Calculated properties

Compound  Space group  Method  Formation energy per atom [eV/atom]
CsLuSe2  R-3m  r2SCAN+rVV10  -1.97